DFT results

According to DFT (r2SCAN), BaSr2Ca2 (space group P4/mbm) has a mean Bader basin volume (Ba) of 50.0 Å³, a mean Bader basin volume (Sr) of 41.8 Å³ and a mean Bader basin volume (Ca) of 69.3 Å³.
According to r2SCAN+rVV10, C₂₈H₁₆Cu₂F₈N₂O₁₀ (space group P1̄, #2) has a nearest neighbours (H–O) of 0.99 Å, a nearest neighbours (H–C) of 1.08 Å, a nearest neighbours (C–O) of 1.24 Å, a nearest neighbours (C–F) of 1.33 Å, a nearest neighbours (N–C) of 1.34 Å and a nearest neighbours (C–C) of 1.38 Å.
According to r2SCAN+rVV10, the random-alloy phase of InP₁₋ₓSbₓ (x = 0.244) (space group F4̄3m, #216) has a mean nearest neighbour distances (In–P) of 2.57 Å and a mean nearest neighbour distances (In–Sb) of 2.77 Å.
According to GW (G0W0@r2SCAN), ZnAlAsSe (space group R3m, #160) (-0.5% biaxial strain parallel to (0001)) has a calculated smallest direct gap of 2.706 eV.